Calculated properties

As measured, Ag2S (P21/c) has a band gap of 1.0 eV (300 K). As measured, Ag2S (α, P21/c) has a band gap of 0.9 eV (bulk, approximate value). Ag2S (Pn-3m) was studied in hybrid DFT (HSE06), where its calculated lowest direct bandgap equals 2.73 eV and its calculated electronic band gap E_g with SOC included equals 2.62 eV.
GdAgTe2 (P-42_1m) (temperature: 300) was studied in Boltzmann equation in r2SCAN, where its mean fractional phonon linewidth ⟨Γ/ω⟩ at T = 300 K from r²SCAN equals 6.0 % and its coherence fraction κ_C/(κ_P + κ_C) at 300 K from r2SCAN BTE calculations equals 15.78 %.
a RuAl2 (111)/GaSb (110) stack was studied in r2SCAN+rVV10 with HSE06 band edges, where its ΔE_v (film relative to the substrate) equals 0.40 eV and its ΔE_c (film relative to the substrate) equals 0.38 eV.
P_i in Zr5O2N5 (C2/m) was studied in DFT (r2SCAN), where its interstitial phosphorus binding energy equals -3.34 eV, its excess volume of the cell with one added P atom over the pristine cell equals 11.0 Å3 and its ΔM_tot of the cell on adding one P atom equals 0.00 Bohr magnetons.
Y3Ni (Pnma) was studied in DFT (r2SCAN), where its volume equals 26.7 Å3/atom.
Within DFT (r2SCAN), SnTa2MoSe3S3 (P6_3) (remark: without LO-TO splitting) is found to have a highest phonon wavenumber at q = 0 (without LO–TO splitting) of 380 1/cm.
The (100) facet of ordered Cd0.5Zn0.5Se (Pnma) (outermost layer CdSe, subsurface Zn) was studied in r2SCAN+rVV10, where its outward displacement of the outermost Cd atoms relative to the slab centre equals -0.90 Å and its outward displacement of the outermost Se atoms relative to the slab centre equals 0.26 Å.
Within hybrid DFT (HSE06), K2TlVCl6 (P-1) is found to have a calculated E_g of 2.78 eV.
Within r2SCAN+rVV10, K2NpGeS4 (P2/m) is found to have a conduction-band density-of-states effective mass of 15 m₀, a N_C (300 K) of 1.4e+21 per cm³, a ΔE to next CB (same spin) of 0.00 eV, a m_h* of 1.0 m₀, a hole density-of-states effective mass of 2.3 m₀ and an effective density of states for holes at T = 300 K of 8.9e+19 per cm³.
RbNa6Zn8InF24 (R3) was studied in derived from HSE06, and from the study of self-trapping (r2SCAN+rVV10, with the carrier's self-interaction removed), with any spin-orbit correction, where its calculated band gap (including any spin-orbit correction) minus the self-trapped hole level depth equals 1.25 eV.
Within DFT (r2SCAN), Na3In3OsO8 (R-3m) is found to have a formation energy from the elements of -1.67 eV/atom.
Within r2SCAN+SOC, alpha-ZnP2 (P4_32_12) is found to have an undoped thermopower S at 900 K with relaxation time inversely proportional to the DOS of -350 μV K⁻¹.
Within DFT (r2SCAN), Ca2LaNbO6 (R3) (T = 600 K) is found to have a lattice thermal conductivity (k_L) of 2.0 W/m-K, an isotopically pure lattice thermal conductivity of 2.0 W/m-K, a lattice thermal conductivity at a grain size of 100 nm of 1.6 W/m-K, a thermal diffusivity α (lattice only) of 0.72 mm²/s, a constant-volume volumetric heat capacity ρc_v of 2.72 MJ/(m³ K) and a heat-capacity-weighted anharmonic phonon linewidth as a percentage of frequency of 6.4.
A 2D sheet of Ta2CrS5Se (Cm) (2 ML) was studied in HSE06+D3(BJ), where its electronic DOS in a window of about ±0.2 eV centered on the Fermi energy equals 0.227 states/eV per atom, its spin polarisation in the vicinity of the Fermi level equals -100 % and its largest single-site spin moment (m_max) equals 2.640 Bohr magnetons.
VMo7 (P4/mmm) was studied in DFT (r2SCAN), where its bulk elastic modulus equals 264 GPa.
Within DFT (r2SCAN), Nb2Pt9Cu (P4/mmm) is found to have an absolute value of the nuclear quadrupole coupling constant of copper of 12.9 MHz and a Cu NQR frequency ν_NQR (highest line) of 6.44 MHz.
InGaAs2 (110) covered by NiSi was studied in DFT (r2SCAN), where its interfacial energy γ equals 1.08 J/m^2.
K2Cu2NpSe4 (C2/m) was studied in r2SCAN+rVV10, where its valence-band separation E_v1 − E_v2 within the VBM spin channel equals 0.03 eV.
amorphous Si17Te83 was studied in DFT (r2SCAN) (remark: a learned potential made the glass), where its total dielectric constant (electronic + ionic) equals 22.1.
Within DFT (r2SCAN), BaPd2AgIn4 (R-3m) is found to have an absolute value of the nuclear quadrupole coupling constant of palladium of 18.0 MHz, a Pd NQR frequency ν_NQR (highest line) of 5.39 MHz, a V_zz at the Ag nucleus of -1.20 ×10²¹ V/m² and a η_Q(Ag) of 0.00.
Within DFT-PBEsol, Sc2PdRh (P4/mmm) is found to have a formation energy from the elements of -0.94 eV/atom.
Ba5Sb2OSe (P4/mmm) was studied in r2SCAN+rVV10, where its modulus of rigidity equals 22.3 GPa, its Young's modulus E equals 56.1 GPa, its Poisson's ratio equals 0.26, its density ρ equals 5.15 g/cc, its hydrostatic bulk modulus equals 38.3 GPa and its elastic anisotropy (universal index) equals 0.17.
The (011) facet of Ag8Zn3Sc4TiF28 (Pm) was studied in DFT (r2SCAN) (remark: may be polar), where its surface energy per unit area equals 0.37 J/m^2.
Hf4MoAu3 (P4/mmm) was studied in DFT (r2SCAN), where its electron occupation of the 5d subshell per hafnium atom equals 3.0, its E_F-referenced center of mass of the occupied Hf 5d partial DOS equals -2.38 eV, its electron occupation of the 4d subshell per molybdenum atom equals 5.5, its E_F-referenced center of mass of the occupied Mo 4d partial DOS equals -1.65 eV, its electron occupation of the 5d subshell per gold atom equals 9.5 and its E_F-referenced center of mass of the occupied Au 5d partial DOS equals -5.44 eV.
Hg2TlI (Cmcm) was studied in r2SCAN+rVV10, where its density ρ equals 9.24 g/cc and its atomization energy per atom equals 1.63 eV/atom.
Within HSE12s, NiAlGa (Amm2) (remark: doubtful: the k-mesh, or the interpolation on it, may be too coarse) is found to have an electronic DOS in a window of about ±0.2 eV centered on the Fermi energy of 0.311 states/eV per atom.
Within DFT (r2SCAN), HfPt6Zn (P4/mmm) is found to have a Hf 5d projected DOS at the Fermi level (states/eV per Hf atom) of 0.15, a Pt 5d projected DOS at the Fermi level (states/eV per Pt atom) of 0.78 and a Zn 3d projected DOS at the Fermi level (states/eV per Zn atom) of 0.007.
HgNpVI6 (P312) was studied in hybrid DFT (HSE06), where its size of the largest magnetic moment inside any neptunium atomic sphere equals 3.23 Bohr magnetons and its size of the largest magnetic moment inside any vanadium atomic sphere equals 2.66 Bohr magnetons.
CsPdHg3 (Pm-3m) was studied in DFT (r2SCAN), where its shortest Pd–Hg bond length equals 2.69 Å and its shortest Cs–Hg bond length equals 3.81 Å.
Within DFT (r2SCAN), K2Ti4O9 (C2/m) (T = 300 K) is found to have a lattice thermal conductivity (k_L) of 2.5 W/m-K, an isotopically pure lattice thermal conductivity of 2.5 W/m-K, a lattice thermal conductivity at a grain size of 100 nm of 2.2 W/m-K, a thermal diffusivity α (lattice only) of 1.1 mm²/s, a constant-volume volumetric heat capacity ρc_v of 2.38 MJ/(m³ K) and a heat-capacity-weighted anharmonic phonon linewidth as a percentage of frequency of 2.9.
Within GFN1-xTB (tight binding), In2GaP3 (P-4m2) is found to have a volume of 24.9 Å3/atom.
HfVIrAl (F-43m) was studied in DFT (r2SCAN), where its formation energy from the elements equals -0.84 eV/atom.